Calculations on MnRuSn4 in I4/mcm with r2SCAN yield a bulk resistivity times mean free path along the axis where the product is largest of 123 ×10⁻¹⁶ Ω m².
Calculations on Sc3Zr2Zn3 intermetallic in Immm, no. 71 with r2SCAN yield an interband part of Im ε(ω) at a photon energy of 0.5 eV of 61, an interband part of Im ε(ω) at a photon energy of 0.75 eV of 41, an interband part of Im ε(ω) at a photon energy of 1 eV of 31, an interband part of Im ε(ω) at a photon energy of 1.25 eV of 28, an interband part of Im ε(ω) at a photon energy of 1.5 eV of 23 and an interband part of Im ε(ω) at a photon energy of 2 eV of 21.
With r2SCAN+U, we obtain for Ba3Cu2O4F2 in I4/mmm, no. 139 a formation energy per atom of -2.52 eV per atom.
Calculations on Ni(VO)2(PO4)2 in P21/c, no. 14 (temperature: 600 K) with r2SCAN+U yield a Λ_median of heat-carrying phonons of 13 nm, a thermal-conductivity-weighted median phonon group velocity of 3.5 km/s and a median lifetime of the phonons responsible for heat conduction of 3.1 ps.
Calculations on Cs2PdI2Br2 in Pmm2, no. 25 with r2SCAN+rVV10 yield an E above hull of 54 meV atom⁻¹, a cohesive energy Ec of 2.94 eV per atom, a ρ of 4.18 g/cm³ and a DFT+SOC formation energy of -1.232 eV per atom.
With PBEsol, we obtain for a (110)-cut slab of Y2PtIn intermetallic (film thickness ~10 Å, plane indexed on the ordered lattice, Cd replacing the outermost In atoms) a work function φ of 3.36 eV.
Calculations on lanthanum palladium gold antimonide (La2Pd4AuSb3) in P-4m2, no. 115 with r2SCAN yield a La 5d projected DOS at the Fermi level (states/eV per La atom) of 0.49, a La 4f projected DOS at the Fermi level (states/eV per La atom) of 0.094, a Pd 4d projected DOS at the Fermi level (states/eV per Pd atom) of 0.22, an Au 5d projected DOS at the Fermi level (states/eV per Au atom) of 0.069, a Sb 5s projected DOS at the Fermi level (states/eV per Sb atom) of 0.024 and a Sb 5p projected DOS at the Fermi level (states/eV per Sb atom) of 0.34.
With r2SCAN, we obtain for titanium copper carbide (Ti3CuC) in Cmcm, no. 63 a density of states at the Fermi level of 0.57 per eV per atom.
With r2SCAN, we obtain for TiCo6Ga5 in Cmmm a plasma energy of 3.75 eV, an RMS Fermi velocity of 4.83 ×10⁵ m/s, a resistivity–mean free path product (ρλ) of 17.3 ×10⁻¹⁶ Ω m², a lowest free-carrier plasma energy of 2.07 eV, a maximum plasma frequency of 4.55 eV and a resistivity scaling figure of merit ρλ for the best axis of 11.8 ×10⁻¹⁶ Ω m².
Experiment gives Sb2OS2 (kermesite, P-1) a density of 4.68 g/cm³ (specific gravity). With r2SCAN+rVV10, we obtain for antimony oxysulfide in Cmc21, no. 36 an E above hull of 102 meV atom⁻¹, a cohesive energy Ec of 3.52 eV per atom, a ρ of 5.03 g/cm³ and a DFT+SOC formation energy of -0.586 eV per atom.
With r2SCAN, we obtain for yttrium silver sulfide (YAg5S4) in Immm, no. 71 an electron density-of-states effective mass of 0.19 m₀, an effective density of states for electrons at T = 300 K of 2e+18 per cm³, a ΔE to next CB of 1.45 eV, a hole mass of 0.83 m₀, a DOS effective mass m*_DOS (holes) of 1.1 m₀ and a valence-band effective DOS at 300 K of 3.1e+19 per cm³.
Calculations on Fm-3m Pb(110) on P3121 Te(10-10) with r2SCAN+rVV10 yield a minimum distance across the interface d_min of 3.00 Å and an interface dipole barrier of -0.684 eV.
With PBEsol, we obtain for Al3B3Sb4As2 in P3m1, no. 156 ((0001) biaxial strain, ε = -2.4%) a calculated band gap of 0.00 eV.
Calculations on neodymium cobalt boride (NdCo4B) in P6/mmm, no. 191 with r2SCAN yield a C11 of 243 GPa, a C12 of 115 GPa, a C13 of 101 GPa, a C33 of 291 GPa and a C44 of 71.9 GPa.
Calculations on the CaTi2O4(001) [Cmcm]/InS(010) [Pnnm] interface with r2SCAN+rVV10 with HSE06 band edges (remark: this method failed a lab check: a barrier's change between two metals on one substrate) yield an electron Schottky barrier of 0.81 eV and a hole Schottky barrier of 1.07 eV.
Calculations on Y3IrAg intermetallic in Fmmm, no. 69 with r2SCAN yield a real permittivity ε′ at 633 nm of -4.1 and an imaginary dielectric function ε2(633 nm) of 16.
Calculations on the Rh2Sb/Ge(110) interface with r2SCAN with HSE06 band edges (remark: this method failed its lab check) yield an electron Schottky barrier of 0.71 eV and a hole Schottky barrier of -0.06 eV.
Calculations on LiGeTe2 in P-1 with r2SCAN+rVV10 yield a total magnetic moment per atom of 0.00 Bohr magnetons per atom.
Calculations on Ti5TaPt2 intermetallic in P-4m2, no. 115 with r2SCAN yield a bulk modulus K of 171 GPa.
Calculations on the 121Sb nuclear gamma resonance (NGR) spectrum of Ba2TmSbO6 in Fm-3m, no. 225 with r2SCAN yield a chemical isomer shift of antimony with respect to InSb of 8.43 mm/s and a Sb quadrupole coupling constant of 0.00 mm/s.
Calculations on Sc2MoFe3 in P63/mmc with r2SCAN yield an average volume of scandium atoms by Bader partitioning of 11.1 Å^3, an average volume of molybdenum atoms by Bader partitioning of 20.7 Å^3 and an average volume of iron atoms by Bader partitioning of 16.5 Å^3.
Calculations on Mg on Cu's site in CuZn2AlSe4 in I-42m (in the growth that favours it most) with r2SCAN with HSE06 band edges yield a charge-state +1 formation energy (EF at the VB maximum) of -0.61 eV, a charge-state 0 formation energy (EF at the VB maximum) of 1.60 eV and a charge-state -1 formation energy (EF at the VB maximum) of 4.46 eV.
With r2SCAN+U, we obtain for niobium vanadium fluoride (NbV7F16) in Immm, no. 71 an average volume per atom of 12.8 Å^3/atom.
With r2SCAN, we obtain for AuIn in Pnma an interband part of Im ε(ω) at a photon energy of 3 eV of 6.9 and an interband part of Im ε(ω) at a photon energy of 5 eV of 3.2.